Simulation summary

Compound & Symmetry & Method & Cell volume (24 atoms) [Å³] \\
\hline
monoclinic La$_3$GeS$_2$ & C2/c & PET-OMAD-S (machine-learned potential) & 635.9 \\